Computed values

InSiO (No. 166)
functional: r²SCAN
volume of the conventional unit cell (hexagonal axes, 18 atoms): 289.4 Å³

InAlSbAs (No. 25)
functional: r²SCAN
volume of the conventional unit cell: 114.9 Å³
number of formula units Z: 1